Task: estimate the SevenNet-0 (machine-learned potential) result for LaAlO3 in P3m1 (remark: doubtful: it relaxed to a cell whose proportions differ from the given one's by over 8%).
Answer: cell volume V 70.61 Å³ and number of atoms in the cell 5

Q: What does r2SCAN meta-GGA give for Mg4La6BC in C2/m?
A: The cell volume V (24 atoms) is 695.5 Å³ and the volume per atom is 28.98 Å³.

Task: estimate the r²SCAN+rVV10 result for Cd12Zn3GeSe16 in I-43m.
Answer: cell volume V 1748 Å³, number of atoms in the cell 64 and volume per atom 27.32 Å³

Task: estimate the r2SCAN meta-GGA result for Si2N2Te in Cmc2_1.
Answer: cell volume V 325.2 Å³ and number of formula units Z 4

Task: estimate the r²SCAN+rVV10 result for WRuIrRh in Pmmm.
Answer: cell volume V (Z = 1) 56.29 Å³

Q: What does PET-OMat-S (machine-learned potential) give for NpN in P6_3mc?
A: The cell volume V (4 atoms) is 72.98 Å³ and the volume per atom is 18.24 Å³.

Q: What does PBE+U give for EuTlHfF7 in Cmcm?
A: The cell volume V is 746.0 Å³, the number of atoms in the cell is 40 and the volume per atom is 18.65 Å³.

Task: estimate the SevenNet-l3i5 (machine-learned potential) result for Ta4C5 in I4/m.
Answer: cell volume V 219.9 Å³ and number of atoms in the cell 18

Q: What does r2SCAN meta-GGA give for PdAs2O6 in P-31m?
A: The cell volume V (Z = 1) is 94.94 Å³.

Q: What does r2SCAN meta-GGA give for Sc4TiB4N3 in P-3m1?
A: The cell volume V (12 atoms) is 123.6 Å³ and the volume per atom is 10.30 Å³.

Task: estimate the r2SCAN meta-GGA result for Cs3RbPd2TeSe3 in P1.
Answer: cell volume V 335.6 Å³ and number of formula units Z 1

Task: estimate the rVV10 result for NbTe2 in R3m.
Answer: cell volume V (hexagonal axes, 9 atoms) 251.8 Å³

Task: estimate the optB86b-vdW result for Cd(NH3)(NH2)I in Cm.
Answer: cell volume V (Z = 2) 252.0 Å³

Task: estimate the HSE06 hybrid DFT result for low-temperature orthorhombic NaCN in Pmmn.
Answer: cell volume V 97.20 Å³ and number of formula units Z 2

Q: What does PBEsol+D3(BJ) give for cubic AlSb?
A: The cell volume V (8 atoms) is 229.9 Å³.

Q: What does PET-MAD-S 1.6 (machine-learned potential) give for rock-salt SnSe in Fm-3m?
A: The cell volume V is 219.2 Å³, the number of formula units Z is 4 and the volume per atom is 27.40 Å³.